Computed values

Calculations on antifluorite dimagnesium plumbide with PET-OMAD-S (machine-learned potential) yield a unit cell volume of 318.1 Å³, a number of atoms in the cell of 12 and a volume per atom of 26.51 Å³.
With r2SCAN meta-GGA, we obtain for NaAc2NbO6 (P21/c) a unit cell volume (20 atoms) of 291.0 Å³.
With DFT-LDA, we obtain for Si2TiZr2 (P4/mbm) a unit cell volume of 169.2 Å³ and a number of formula units Z of 2.
Calculations on Mg2ZnCdS4 (Cm) with DFT (PBEsol) yield a unit cell volume of 710.5 Å³, a number of formula units Z of 4 and a volume per atom of 22.20 Å³.
With HSE06+D3, we obtain for C20F18 (C2) a unit cell volume of 883.6 Å³ and a number of atoms in the cell of 76.
Calculations on tin sesquiselenide (Pnma) with SevenNet-l3i5 (machine-learned potential) yield a unit cell volume (Z = 4) of 596.4 Å³ and a volume per atom of 29.82 Å³.
Calculations on GaIn4Sb5 (I-4m2) with MACE-MPA-0 (machine-learned potential) yield a unit cell volume of 695.7 Å³, a number of formula units Z of 2 and a volume per atom of 34.78 Å³.
With r2SCAN meta-GGA, we obtain for AgB8Hf2In5O24 (P6_3/m) a unit cell volume (80 atoms) of 864.0 Å³.
With r2SCAN meta-GGA, we obtain for AlN4Y3 (Pmc2_1) a unit cell volume (80 atoms) of 1096 Å³.
Calculations on Cd3MgS3Te (Cm) with HSEsol yield a unit cell volume of 418.2 Å³ and a number of formula units Z of 2.
Calculations on O5SbW (P1) with r2SCAN+rVV10 yield a unit cell volume of 348.0 Å³, a number of formula units Z of 4 and a volume per atom of 12.43 Å³.
Calculations on Be2Ru (P6_3/mmc) with optPBE-vdW yield a unit cell volume of 116.2 Å³ and a number of atoms in the cell of 12.
With DFT (PBE), we obtain for Ca2LaO6Ta (I4/m) a unit cell volume (20 atoms) of 296.0 Å³ and a volume per atom of 14.80 Å³.
Calculations on Co6NiPt2Ti3 (C2/m) with EAM (force field) (remark: doubtful: it relaxed to a cell whose proportions differ from the given one's by over 8%) yield a unit cell volume (24 atoms) of 314.1 Å³ and a volume per atom of 13.09 Å³.
Calculations on BaCu2In (R-3m) with r2SCAN meta-GGA yield a unit cell volume (hexagonal axes, 12 atoms) of 301.8 Å³.
With DFT (PBE), we obtain for scheelite-type CaF4Zn a unit cell volume of 321.4 Å³ and a number of atoms in the cell of 24.
With DFT (PBEsol), we obtain for iron palladium (Pm-3m) (remark: not the ground state) a unit cell volume of 27.00 Å³ and a number of formula units Z of 1.
With r2SCAN meta-GGA, we obtain for Hf11N12 (R-3m) a unit cell volume (hexagonal axes, Z = 3) of 812.1 Å³.
Calculations on SSe3TiZr (P1) with r2SCAN+D3(BJ) yield a unit cell volume of 138.2 Å³ and a number of formula units Z of 1.
Calculations on C2Cl6S7 (P-1) with r2SCAN+rVV10 yield a unit cell volume (30 atoms) of 740.4 Å³.
Calculations on Pd15VZn4 (P4/mmm) with r2SCAN meta-GGA yield a unit cell volume of 290.2 Å³ and a number of atoms in the cell of 20.
With r2SCAN meta-GGA, we obtain for CoNb5PtRu5 (Imm2) a unit cell volume of 366.3 Å³ and a number of formula units Z of 2.
Calculations on CSi3 (P-4m2) with DFT (PBEsol) yield a unit cell volume (4 atoms) of 58.31 Å³.
With DFT (PBE), we obtain for Os2Rh (Cmcm) a unit cell volume (12 atoms) of 169.7 Å³ and a volume per atom of 14.14 Å³.